Calculations on the (102) surface of Gd3NbO7 (P-1) (ending in O over O and O) with DFT-r2SCAN yield a filled surface states above valence top of 0.24 eV, an empty surface states below conduction bottom of 0.11 eV and a tensile surface stress averaged over directions of 2.3 N/m.
With DFT-r2SCAN, we obtain for the (C_Si + Hf_Si) complex in α-quartz silicon dioxide (remark: C_Si–Hf_Si can rearrange into a lower defect) a transition level above valence band (+1/0) of 0.30 eV.
Calculations on a (100) slab of lanthanum indium oxide La₃InO₆ (Cmc2₁) (top layer half a layer of O, then La, half a layer of O and LaInO₂, from the bulk band edges) with DFT-r2SCAN yield a surface ionization energy of 5.7 eV.
With DFT-HSE06, we obtain for an As_Ge center in GeIn₂S₄ (Pnma) a transition level above valence band (+1/0) of 1.24 eV and a transition level below conduction band (+1/0) of 0.05 eV.
With DFT-r2SCAN, we obtain for intermetallic Fe₂Bi₃ (R3̄c) a mean Bader basin volume (Fe) of 14.3 Å³ and a mean Bader basin volume (Bi) of 30.3 Å³.
With r2SCAN+rVV10, we obtain for the potassium zinc phosphide KZnP (P6̄m2) an electron density of states mass of 1.4 m_e, an effective density of conduction states at 300 K of 4.1e+19 per cm³, a distance to the next conduction band of 1.41 eV, a hole mass of 0.45 m_e, a hole density of states mass of 1.4 m_e and an effective density of valence states at 300 K of 4e+19 per cm³.
With HSE12s, we obtain for CrAs2 (Pnnm) (spins up-down-up-down) a calculated band gap of 0.0 eV.
With HSE06 + SOC, we obtain for electrons in Sr2Ta2O7 (Fd-3m) a highest power factor over relaxation time (300 K) of 7.4 ×10¹⁰ W/(m K² s), a highest power factor over relaxation time (600 K) of 16 ×10¹⁰ W/(m K² s) and a highest power factor over relaxation time (900 K) of 20 ×10¹⁰ W/(m K² s).
With DFT-r2SCAN, we obtain for the palladium germanide Pd₂Ge₃ (Pnma) a states at the Fermi level per eV per atom of its element (Pd 4d) of 0.10, a states at the Fermi level per eV per atom of its element (Ge 4s) of 0.034 and a states at the Fermi level per eV per atom of its element (Ge 4p) of 0.20.
Calculations on the (31-2) surface of Bi2MnSe4 (C2/m) (ending in Se over Bi) with r2SCAN+rVV10 yield a filled surface states above valence top of 0.12 eV and a tensile surface stress averaged over directions of 0.3 N/m.
Calculations on a Vac_O center in Ba₃N₈O₆P₆ (P3̄) with r2SCAN with HSE06 band edges (remark: further charges may be stable) yield a transition level above valence band (+2/+1) of 0.54 eV, a transition level below conduction band (+2/+1) of 5.49 eV, a transition level above valence band (+1/0) of 1.12 eV and a transition level below conduction band (+1/0) of 4.91 eV.
With r2SCAN with HSE06 band edges, we obtain for a S_Ga center in calcium gallium sulfide (Fddd) (32h position, fractional coordinates 0.12, 0.26, 0.75) a unpaired electrons (charge +2) of 1, a unpaired electrons (charge +1) of 0.00, a unpaired electrons (charge 0) of 1, a unpaired electrons (charge -1) of 0.00, a unpaired electrons (charge -2) of 1 and a unpaired electrons (charge -3) of 0.00.
With r2SCAN+D3(BJ), we obtain for ordered In₁.₅Al₀.₅S₃ (Cm) (under +2.4% shear between [100] and [010]) (remark: doubtful: the cells may differ in a second way, such as a distortion that only some of them made, so their differences needn't come from the stated change) a lowest optical phonon at the zone centre (negative if imaginary) of 20.86 cm⁻¹.
Calculations on Ca2Ag2Al (Immm) with DFT-r2SCAN yield a unscreened plasma energy of free electrons of 4.41 eV, a least unscreened plasma energy over polarisations of 2.96 eV, a lowest plasmon of 3.48 eV, a width of clear window above plasmon of 0.00 eV, a plasmonic quality −ε1/ε2 at 633 nm of 1.3 and a sunlight absorbed by an opaque piece of 26 %.
Calculations on vanadium replacing Zr in Zr₁₆.₆₇Si₁₆.₆₇O₆₆.₆₇ glass (averaged over sites) with DFT-HSE06 (remark: this method missed its lab check; a learned potential made the glass) yield a vertical level above valence band (charge +1 to 0) of 3.35 eV, a vertical level below conduction band (charge +1 to 0) of 2.22 eV, a vertical level above valence band (charge 0 to +1) of 0.60 eV, a vertical level below conduction band (charge 0 to +1) of 4.96 eV, a vertical level above valence band (charge 0 to -1) of 4.68 eV and a vertical level below conduction band (charge 0 to -1) of 0.88 eV.
Calculations on the yttrium nickel oxide Y₃Ni₂O₆ (I4/mmm) with DFT-PBEsol yield an energy of formation of -2.7 eV/atom.
Calculations on a Bi_S center in a sheet of tantalum(IV) sulfide (1 out of 24) with DFT-r2SCAN (remark: doubtful) yield a substitution energy of 2.2 eV.
Calculations on N on O's site in Li5TlO4 (P42/nmc) (site 8g at 0.25 0.64 0.02) with r2SCAN with HSE06 band edges yield a transition level above valence band (0/-1) of 2.21 eV and a transition level below conduction band (0/-1) of 1.10 eV.
With DFT-r2SCAN, we obtain for B₃C₄Sc₄ (Cmmm) a plasma frequency of 3.49 eV, a rms Fermi velocity of 4.44 ×10⁵ m/s, a resistivity times mean free path of 20.7 ×10⁻¹⁶ Ω m², a lowest plasma frequency of 2.45 eV, a highest plasma frequency of 4.02 eV and a resistivity times mean free path along best axis of 15.8 ×10⁻¹⁶ Ω m².
With DFT-r2SCAN, we obtain for F₄H₂Rb₂Si (C2/m) a distance to the next valence band of 0.42 eV.
Calculations on intermetallic LaAg₁₀Al₂ (C2/m) (non-spin-polarized) with DFT-r2SCAN yield an energy of formation of -0.2 eV/atom.
Calculations on intermetallic HfPdAuIn (F4̄3m) with DFT-r2SCAN yield a colour CIELAB (L*) of 73, a colour CIELAB (a*) of 2, a colour CIELAB (b*) of 6 and a colour CIELAB (C*) of 6.
Calculations on AgAsCu₂O₄ (I4̄2m) with r2SCAN+rVV10 yield a density of 6.41 g/cm³, an energy above competing phases of 140 meV/atom, a cohesive energy of 4.01 eV/atom and a states at Fermi level of 0.27 per eV per atom.
With r2SCAN+rVV10, we obtain for the rubidium molybdenum arsenide Rb₂Mo₃As₃ (P6̄m2) a states at the Fermi level per eV per atom of its element (Mo 4d) of 0.54, a states at the Fermi level per eV per atom of its element (As 4s) of 0.008 and a states at the Fermi level per eV per atom of its element (As 4p) of 0.31.